Calculated properties

compound  space group  functional  incompressibility K [GPa]  experimental value
AlGaIn2S6  C2/c, monoclinic  DFT-r2SCAN  33.2  -
Ru3CaB2  P6/mmm, hexagonal  DFT-r2SCAN  204  -
CuAl2AsSe2  I-4m2  DFT-r2SCAN  73.3  -
SrBa3As2N  Immm, orthorhombic  r2SCAN+rVV10  35.8  -
Ti4LaSe8  R-3m, rhombohedral  DFT-r2SCAN  46.6  -
LN (LiNbO3)  C2/m, monoclinic  DFT-r2SCAN  42.7  LiNbO3 (trigonal, R3c): bulk modulus 114.9 GPa (single crystal, 293 K, Hill average of single-crystal constants, adiabatic, resonance)
Cr2La3N6  I4/mmm, tetragonal  DFT-r2SCAN  165  -
PbKB5O9  P21/c, monoclinic  DFT-r2SCAN  26.1  -